Simulation summary

Compound  Space group  Functional  Result
RbNaLi2Se2  P4mm, tetragonal  DFT (r2SCAN)  conventional cell volume (6 atoms) 148.3 Å³; volume per atom 24.72 Å³
Bi2Ga2AlN5  I-4m2  DFT (PBE)  volume of the unit cell 302.1 Å³; number of atoms in the cell 20
V4SiSb2  I4/mcm, tetragonal  DFT (r2SCAN)  cell volume 474.0 Å³; number of formula units Z 4
CoNi2  I41/amd, tetragonal  DFT (PBEsol)  unit cell volume (24 atoms) 249.6 Å³
Hf4Fe5Ni3  P63/mmc, hexagonal  DFT (PBE)  volume of the unit cell 334.6 Å³; number of formula units Z 2
EuCrC3  Pmma  PBE+U  volume of the unit cell (10 atoms) 151.1 Å³
InAl2BP4  P3m1  DFT (r2SCAN)  cell volume V (8 atoms) 156.4 Å³
Ta5Pt  P2/m, monoclinic  SG4  unit cell volume (6 atoms) 102.9 Å³; volume per atom 17.16 Å³
CuZnBeSi4BN8  Pmn21, orthorhombic  hybrid DFT (HSE06)  unit-cell volume 283.2 Å³; number of formula units Z 2
Sr2Pt2Al  Immm  DFT (PBEsol)  cell volume V 231.7 Å³; number of atoms in the cell 10
ZrOS  P213  DFT (r2SCAN)  volume of the conventional unit cell (12 atoms) 187.4 Å³
LiTiCoSi  F-43m, cubic  DFT (r2SCAN)  cell volume V 185.3 Å³; number of formula units Z 4
CdF2  P42/mnm, tetragonal  DFT (r2SCAN)  volume of the unit cell (Z = 2) 91.56 Å³; volume per atom 15.26 Å³
Zn5SeTe4  I-4m2, tetragonal  Stillinger-Weber (force field)  volume of the conventional unit cell 544.4 Å³; number of formula units Z 2
TaTiSi  P3m1, trigonal  PET-OMAD-S (machine-learned potential)  unit cell volume (3 atoms) 48.75 Å³; volume per atom 16.25 Å³
ordered Si0.5Ge0.5  P63/mmc, hexagonal  PET-OMat-S (machine-learned potential)  unit cell volume (8 atoms) 175.5 Å³